Ba2Rh2GeSi in P4mm by r2SCAN+rVV10 → energy of the lowest-lying plasmon 10.55 eV, plasmonic FOM (−Re ε/Im ε) at 633 nm 0.02, solar absorptance αs (opaque) 53 %, fraction of daylight transmitted by a 10-nm-thick film 46 %